DFT results

NaSnAs (space group P6₃mc)
functional: r2SCAN+rVV10
ε(0): 15

Sr₄Cr₃O₁₀ (space group I4/mmm)
functional: r2SCAN+U
calculated E_g (direct): 0.35 eV

NaMnF₅ (space group Immm)
functional: r2SCAN+U
crystallographic density D_x: 3.00 g/cc
formation energy with respect to competing phases: 18 meV per atom

Mg3Sc2Si3O12 (space group P21/c)
functional: r²SCAN
crystallographic density D_x: 3.25 g/cc
formation energy with respect to competing phases: 19 meV per atom
E_coh: 6.32 eV/atom